- BaIrSnGe2 in I4mm: r²SCAN bulk modulus 87 GPa
- hexagonal As3 Au1 Ca2 Zn2 in P63/mmc, no. 194: r²SCAN absorption of a small sphere in water (400 to 700 nm) 5.8 μm²/μm³, absorption of a small sphere in water (700 to 1350 nm) 1.7 μm²/μm³
- MgCd5Te6 in C222, +3% shear strain between [010] and [001]: GGA-PBEsol lowest optical phonon at the zone centre (negative if imaginary) 33.79 cm⁻¹
- rhombohedral Ca3 Rh7 Zn2 in R-3m, no. 166: r²SCAN interband ε2 (3 eV) 10, interband ε2 (5 eV) 5.3
- tetragonal Cu1 Mn1 Ti4 in P4/mmm, no. 123: GGA-PBEsol volume 14.4 Å³ per atom
- Mg0.5625Zn0.4375Se/In0.375Al0.1875Ga0.4375As heterojunction on InP(110): HSE06 + spin-orbit coupling (remark: this method failed a lab check: barrier for electrons) electron barrier from the first layer into the second -0.489 eV
- TaMo7 in Immm: r²SCAN shear modulus 121 GPa, Young's modulus 314 GPa
- triclinic Er(IO3)3·2H2O in P-1, no. 2: r2SCAN+rVV10 shifted to the HSE06 gap refractive index at long wavelengths 1.93, electronic permittivity 3.71, refractive index at 589 nm 1.97, birefringence at long wavelengths 0.080, birefringence at 589 nm 0.091, Abbe number 32